Within MS-PBEl, AlCa$_{2}$Sc$_{2}$Zn$_{7}$ in No. 4 (mid pair) (remark: doubtful: the average over energy may be far from the value at the Fermi level itself, and can even change the other way) is found to have a N(E) within ~0.4 eV of E$_{F}$ of 0.507 states/eV per atom.
AgNi$_{4}$ in No. 12 was studied in HSEsol, where its N(E) within ~0.4 eV of E$_{F}$ equals 0.274 states/eV per atom, its spin polarization near the Fermi level equals -26.99 % and its largest local magnetic moment (spin contribution) equals 1.059 μB.
Neutral Pd on the In site (Pd$_{In}$) in CrInPd$_{6}$ in No. 123 (periodic cell with 32 atoms) was studied in r2SCAN, where its N(E) within ~0.4 eV of E$_{F}$ equals 1.002 states/eV per atom, its total spin magnetic moment of the cell equals 0.003 μB and its largest local magnetic moment (spin contribution) equals 3.521 μB.
Within AM05, ordered YSi$_{1.5}$Ge$_{1.5}$ in No. 38 ((1+1) SL) is found to have a N(E) within ~0.4 eV of E$_{F}$ of 0.331 states/eV per atom.
Within LDA, Ag$_{5}$Al$_{7}$ in No. 65 is found to have a N(E) within ~0.4 eV of E$_{F}$ of 0.315 states/eV per atom.
Ru$_{3}$Ta in No. 221 was studied in HSE06, where its N(E) within ~0.4 eV of E$_{F}$ equals 0.860 states/eV per atom and its maximum phonon frequency at Γ (simulation cell) equals 205.0 cm⁻¹.
Within r2SCAN, P substituting for C (P$_{C}$) in CHf$_{2}$Zn in No. 194 (1 out of 8) is found to have a N(E) within ~0.4 eV of E$_{F}$ of 0.522 states/eV per atom.
Within r2SCAN+SOC, CrTi$_{2}$ in No. 139 is found to have a N(E) within ~0.4 eV of E$_{F}$ of 1.522 states/eV per atom.
Within r2SCAN, Mn6CoPtNi4 in Amm2 is found to have a N(E) within ~0.4 eV of E$_{F}$ of 0.330 states/eV per atom, a spin polarization near the Fermi level of -7.23 % and a largest local magnetic moment (spin contribution) of 3.899 μB.
Within r2SCAN, Au$_{6}$BaPd$_{2}$Sr$_{7}$ in No. 42 is found to have a N(E) within ~0.4 eV of E$_{F}$ of 0.517 states/eV per atom and an energy of mixing ΔE$_{mix}$ (reference states: Sr$_{4}$PdAu$_{3}$ and Ba$_{4}$PdAu$_{3}$, both in space group Pmm2) of 2.666 meV atom⁻¹.
Within mTASK, a neutral vacancy on the In sublattice (V$_{In}$) in InLaRh in No. 157 (periodic cell with 27 atoms) is found to have a N(E) within ~0.4 eV of E$_{F}$ of 0.618 states/eV per atom.
Within PBEsol, a neutral vacancy on the Ag sublattice (V$_{Ag}$) (site 3 of 4) in Ag$_{5}$Cu$_{3}$ in No. 115 (periodic cell with 32 atoms) is found to have a N(E) within ~0.4 eV of E$_{F}$ of 0.291 states/eV per atom.
Within HSE06+D3(BJ), a neutral vacancy on the Se sublattice (V$_{Se}$) (site 5 of 8) in Pt$_{2}$Se$_{8}$SnTa in No. 6 (periodic cell with 24 atoms) is found to have a N(E) within ~0.4 eV of E$_{F}$ of 0.171 states/eV per atom.
Within rMS-RPBEl, Sn substituting for Si (Sn$_{Si}$) in Au$_{2}$Si$_{2}$Y in No. 139 (1 out of 10) is found to have a N(E) within ~0.4 eV of E$_{F}$ of 0.237 states/eV per atom.
Within MS1, niobium in No. 194 is found to have a N(E) within ~0.4 eV of E$_{F}$ of 0.839 states/eV per atom.
Within PBEsol, Hf substituting for La (Hf$_{La}$) in AlLaYZn in No. 216 (1 out of 8) is found to have a N(E) within ~0.4 eV of E$_{F}$ of 0.750 states/eV per atom.
Within r2SCAN, AgCoCu$_{2}$In in No. 63 is found to have a N(E) within ~0.4 eV of E$_{F}$ of 0.403 states/eV per atom, a spin polarization near the Fermi level of -27.31 % and a largest local magnetic moment (spin contribution) of 1.877 μB.
Within HSE06, Bi substituting for Pt in L12 Pt3In in Pm-3m (16.7% Bi) is found to have a N(E) within ~0.4 eV of E$_{F}$ of 0.304 states/eV per atom.
InSmTe$_{2}$ in No. 166 was studied in PBEsol+SOC, where its N(E) within ~0.4 eV of E$_{F}$ equals 2.141 states/eV per atom, its largest local magnetic moment (spin contribution) equals 5.353 μB and its maximum absolute local orbital moment equals 2.077 μB.
Li substituting for Ni in HfRuNiZn in Pmmm (1 in 8) was studied in r2SCAN+rVV10, where its N(E) within ~0.4 eV of E$_{F}$ equals 0.310 states/eV per atom.
Within PBEsol, C$_{6}$CrGe$_{3}$Ta$_{2}$ in No. 156 is found to have a N(E) within ~0.4 eV of E$_{F}$ of 0.328 states/eV per atom, a spin polarization near the Fermi level of 11.70 %, a Voigt–Reuss–Hill shear modulus of 88.17 GPa, a modulus of elasticity (Hill average) of 228.8 GPa, an elastic tensor component C$_{11}$ of 361.8 GPa and an elastic tensor component C$_{12}$ of 121.8 GPa.
CoLu$_{6}$Ni$_{4}$Rh in No. 139 was studied in PBEsol, where its N(E) within ~0.4 eV of E$_{F}$ equals 0.619 states/eV per atom, its spin polarization near the Fermi level equals 0.98 %, its Voigt–Reuss–Hill shear modulus equals 45.46 GPa, its modulus of elasticity (Hill average) equals 120.0 GPa, its maximum phonon frequency at Γ (simulation cell) equals 157.3 cm⁻¹ and its largest local magnetic moment (spin contribution) equals 0.412 μB.
Within r2SCAN, Sn substituting for As (Sn$_{As}$) in AsCu$_{3}$S$_{2}$Se$_{2}$ in No. 42 (1 out of 4) is found to have a N(E) within ~0.4 eV of E$_{F}$ of 0.351 states/eV per atom.
Within PBEsol, MnN$_{3}$Sr$_{3}$ in No. 176 is found to have a N(E) within ~0.4 eV of E$_{F}$ of 0.466 states/eV per atom, a spin polarization near the Fermi level of 53.65 % and a largest local magnetic moment (spin contribution) of 0.875 μB.